First-principles data

According to r2SCAN+D4, monoclinic LiOH·H2O (Cm) has an enthalpy of formation of -1.3 eV per atom. Experimentally, LiOH(H2O) (C2/m) has a formation enthalpy of -790.5 kJ/mol (298 K).
At the r²SCAN level, GaS (Pnnm) shows an enthalpy of formation of -0.7 eV per atom. Experiment gives GaS (P63/mmc) a formation enthalpy of -50 kcal/mol, or -1.08 eV/atom (298 K).
According to r²SCAN, triclinic Ce3Y4O12 (P-1) (treated as non-magnetic) has an enthalpy of formation of -3.8 eV per atom.
At the GGA-PBE level, trigonal LiCrVF6 (P-31c) shows an enthalpy of formation of -2.7 eV per atom.
At the optB86b-vdW level, rhombohedral ordered GeSe0.5S0.5 (R3m) shows an enthalpy of formation of -0.3 eV per atom.
According to PET-OMat-S (machine-learned potential), trigonal Sn2ZnSeTe2 (P3m1) has an enthalpy of formation of -0.3 eV per atom.
At the r2SCAN+rVV10 level, monoclinic TeO2 (P21/c) shows an enthalpy of formation of -1.1 eV per atom. In experiments on TeO2 (P41212), the formation enthalpy is -77.69 kcal/mol (298 K).
According to SevenNet-l3i5 (machine-learned potential), NaBrF6 (R-3) has an enthalpy of formation of -1.5 eV per atom.
At the GGA-PBE level, tetragonal LiRhGe (P4/nmm) shows an enthalpy of formation of -0.6 eV per atom.
According to r²SCAN, monoclinic NaCu6As3 (Cm) has an enthalpy of formation of -0.1 eV per atom.
According to r²SCAN, Li3ScC4 (Immm) has an enthalpy of formation of 0.1 eV per atom.
At the r²SCAN level, monoclinic CeNb5O14 (P21/m) shows an enthalpy of formation of -3.0 eV per atom.